Computed values

Compound & Symmetry & experiment & Functional & Highest infrared-active longitudinal optical mode frequency [1/cm] \\
\hline
gamma-Fe$_{2}$WO$_{6}$ & - & - & r2SCAN+U and HSE06 & 839 \\
TlCl (thallium monochloride) & #63 & TlCl (Pm-3m): zone-centre LO phonon 158 cm⁻¹ (infrared reflectivity oscillator fit) & r2SCAN and r2SCAN+rVV10 & 179 \\
AgAlTeS & #9 & - & r2SCAN and r2SCAN+rVV10 & 466 \\
BeZnSn$_{2}$As$_{4}$ & #82 & - & DFT-r2SCAN & 502 \\